Computed values

| Formula | Space group | Method | Remark | Magnetic moment per formula unit [μB] |
|---|---|---|---|---|
| LiFeNbO4 (lithium iron niobium oxide) | Imma, orthorhombic | optB88-vdW | doubtful: the run may have ended in a false, metastable or unconverged electronic or spin state; another spin order may be lower | 1.59 |
| Ba2HgZnS4 (barium mercury zinc sulfide) | P21, monoclinic | r2SCAN | - | 0.00 |
| CsLu4In5 | P4/mmm | PBE | - | 0.00 |
| Tb-Au-Bi compound TbAuBi2 | P4/nmm, tetragonal | r2SCAN | 4f moments left out | 0.00 |
| AgSn2Te3 (silver tin telluride) | Immm, orthorhombic | r²SCAN+rVV10 | - | 0.00 |
| Co-Ni-Ga compound Co3Ni4Ga5 | P-3m1, trigonal | r2SCAN | the magnetic order is undecided | 5.38 |
| BaCu14O8 (barium copper oxide) | P3121, trigonal | r²SCANh | - | 0.00 |
| nitratine (NaNO3) | R-3c | r2SCAN | - | 0.00 |
| DyCoSi (dysprosium cobalt silicide) | Pnma, orthorhombic | PBE | other calculations of this phase find no net moment | 4.84 |
| CuBe2GaS4 (copper beryllium gallium sulfide) | I-4, tetragonal | r²SCAN+rVV10 | - | 0.00 |
| FeAl2(PO4)3 | P1 | r²SCAN+U | - | 0.00 |
| zinc-blende CdS | F-43m, cubic | HSE06 | - | 0.00 |
| Rb4PaNp3O12 (rubidium protactinium neptunium oxide) | C2/m, monoclinic | r2SCAN | - | 2.0 |
| Ti3Co20C6 (titanium cobalt carbide) | Fm-3m, cubic | PBE | another spin order may be lower | 13.83 |
| CsRuBr6 | R-3m | r²SCAN+rVV10 | - | 0.00 |
| Fe-Rh-In compound FeRh4In5 | P4/mmm, tetragonal | r2SCAN | doubtful; another spin order may be lower | 2.37 |